PBE disordered spins, mean field gives CuMn2Se4 (Fd-3m) (transition: Curie) a mean-field TC from the disordered local moment (DLM) state of 300 K.